{"formula": "GaSiTe", "sg": "R-3m", "xc": "r2SCAN+rVV10", "unit-cell volume (hexagonal axes, 18 atoms) [Å³]": 479.7}
{"formula": "HfZrSb", "sg": "I4/mmm", "xc": "DFT-r2SCAN", "unit-cell volume [Å³]": 267.7, "number of atoms in the cell": 12}
{"formula": "MnMo7Br16Cl8", "sg": "Cm", "xc": "r2SCAN+U+rVV10", "unit-cell volume [Å³]": 1816, "number of atoms in the cell": 64}
{"formula": "lanthanum cobalt oxide", "sg": "Imma", "xc": "PET-OMat-S (machine-learned potential)", "unit-cell volume [Å³]": 230.7, "number of formula units Z": 4}
{"formula": "Al8BiP7", "sg": "F-43m", "xc": "DFT-r2SCAN", "unit-cell volume (Z = 4) [Å³]": 1393}
{"formula": "RbNa(O2)2", "sg": "P-1", "xc": "DFT-r2SCAN", "unit-cell volume [Å³]": 203.3, "number of formula units Z": 2}
{"formula": "TaAgZn2", "sg": "P4mm", "xc": "HSE12", "unit-cell volume (Z = 1) [Å³]": 63.80}
{"formula": "BaAl2Ge2", "sg": "Pnma", "xc": "r2SCAN+rVV10", "unit-cell volume [Å³]": 477.0, "number of formula units Z": 4, "volume per atom [Å³]": 23.85}
{"formula": "PtGeO4", "sg": "Fdd2", "xc": "DFT-r2SCAN", "unit-cell volume (48 atoms) [Å³]": 484.8}
{"formula": "copper(I) aluminate", "sg": "I-42d", "xc": "DFT-HSE06", "unit-cell volume [Å³]": 176.6, "number of formula units Z": 4, "volume per atom [Å³]": 11.04}
{"formula": "cubic strontium tin oxide", "xc": "r2SCANh", "unit-cell volume (5 atoms) [Å³]": 66.30, "volume per atom [Å³]": 13.26}
{"formula": "SrIrAl5", "sg": "P4/mmm", "xc": "DFT-r2SCAN", "unit-cell volume [Å³]": 135.2, "number of formula units Z": 1}
{"formula": "SrCdYTaO6", "sg": "F-43m", "xc": "vdW-DF-cx", "unit-cell volume [Å³]": 556.1, "number of atoms in the cell": 40, "volume per atom [Å³]": 13.90}
{"formula": "Al2TaVO8", "sg": "I-4", "xc": "DFT-r2SCAN", "unit-cell volume (Z = 2) [Å³]": 229.4, "volume per atom [Å³]": 9.556}
{"formula": "Co3NiSi8", "sg": "R-3m", "xc": "DFT-PBE", "unit-cell volume (hexagonal axes) [Å³]": 464.4, "number of formula units Z": 3}
{"formula": "Cu2HgPbS4", "sg": "I-42m", "xc": "DFT-r2SCAN", "unit-cell volume [Å³]": 355.2, "number of atoms in the cell": 16}
{"formula": "HfTiIr2Si4", "sg": "Pm", "xc": "rVV10", "unit-cell volume [Å³]": 121.4, "number of formula units Z": 1}
{"formula": "Bi3SbTe6", "sg": "Pm", "xc": "PET-OMat-S+D3(BJ) (machine-learned potential)", "unit-cell volume (10 atoms) [Å³]": 333.8}
{"formula": "Ca3FeO4", "sg": "Pm-3m", "xc": "DFT-PBEsol", "unit-cell volume (Z = 1) [Å³]": 99.97}
{"formula": "ScPd2Sb", "sg": "Immm", "xc": "PBEsol+SOC", "unit-cell volume (Z = 2) [Å³]": 138.0}
{"formula": "Ca2AgBiSe4", "sg": "P2/m", "xc": "DFT-PBEsol", "unit-cell volume (Z = 1) [Å³]": 199.5}
{"formula": "Ba4AuGa", "sg": "P4/mmm", "xc": "WC", "unit-cell volume (Z = 1) [Å³]": 232.2, "volume per atom [Å³]": 38.71}
{"formula": "1T-TaS2", "sg": "P-3m1", "xc": "r2SCAN+rVV10", "unit-cell volume [Å³]": 58.38, "number of formula units Z": 1, "volume per atom [Å³]": 19.46}
{"formula": "MgZnGeO4", "sg": "Imma", "xc": "r2SCAN+D3(BJ)-ATM", "unit-cell volume (28 atoms) [Å³]": 283.0}
{"formula": "NaMg2InSe4", "sg": "I-42m", "xc": "DFT-PBEsol", "unit-cell volume [Å³]": 449.0, "number of atoms in the cell": 16, "volume per atom [Å³]": 28.06}
{"formula": "NaIrSe2", "sg": "R-3m", "xc": "DFT-r2SCAN", "unit-cell volume (hexagonal axes, Z = 3) [Å³]": 245.5}
{"formula": "Zr3S5Te", "sg": "P3m1", "xc": "rVV10", "unit-cell volume (Z = 1) [Å³]": 219.4}
{"formula": "Ca2SnSeS2", "sg": "C2", "xc": "PET-OMAD-S (machine-learned potential)", "unit-cell volume (24 atoms) [Å³]": 574.6}
{"formula": "rock-salt mercuric sulfide", "xc": "DFT (LDA)", "unit-cell volume (8 atoms) [Å³]": 158.3}
{"formula": "RbIn4Br5", "sg": "P4/mmm", "xc": "r2SCAN+rVV10", "unit-cell volume (10 atoms) [Å³]": 309.5, "volume per atom [Å³]": 30.95}
{"formula": "PbF2", "sg": "Fm-3m", "xc": "rVV10", "unit-cell volume (12 atoms) [Å³]": 213.4}
{"formula": "CsCN", "sg": "R3m", "xc": "r2SCAN+rVV10", "unit-cell volume (hexagonal axes) [Å³]": 219.0, "number of formula units Z": 3, "volume per atom [Å³]": 24.33}